formula	space group	functional	mean Bader charge (Ba) [e]	mean Bader charge (Rh) [e]	mean Bader charge (Ag) [e]
monoclinic Ag2RhBa2	#12	r2SCAN	1.13	-0.96	-0.66